DFT results

crystal, symmetry, theory, total spin moment [μB/formula unit]
Gd3B2N4, "Immm, No. 71", r²SCAN, 0.00